Within r2SCAN+U, CsFeBP2O8(OH) (P2_1/c) is found to have a size of the B NMR quadrupolar coupling C_Q of 0.197 MHz and a frequency of the uppermost B NQR line of 0.103 MHz.